Ti2InAlC (P4/mmm) / PET-OMAD-S (machine-learned potential) / cell volume V: 72.47 Å³ / number of formula units Z: 1
Sn2CGe (Cm) / GGA-PBEsol / cell volume V: 342.3 Å³ / number of atoms in the cell: 16